Computed values

| compound | symmetry | case | functional | remark | result |
|---|---|---|---|---|---|
| KNaSmTaO5 | P4/nmm, tetragonal | Ba substitutional on K (Ba_K), in the growth that favours it most | r²SCAN with HSE06 band edges | further charges may be stable | formation energy with Fermi level at valence band top (charge +1) -3.00 eV |
| Ba-Bi compound Ba2Bi3 | Immm, orthorhombic | - | r²SCAN+rVV10 | - | highest mode slope 6.2 cm-1/GPa; highest mode Gruneisen parameter 2.10; least Gruneisen parameter of modes from 50 cm-1 1.1; bulk modulus 37 GPa |
| antifluorite magnesium stannide | Fm-3m, cubic | Mg vacancy (V_Mg), in the growth that favours it most | r²SCAN with HSE06 band edges | - | formation energy with Fermi level in mid gap 1.02 eV |
| Y-Co-Ir-Pd compound Y8Co3IrPd2 | Pm, monoclinic | - | DFT-r2SCAN | - | formation energy -0.39 eV per atom |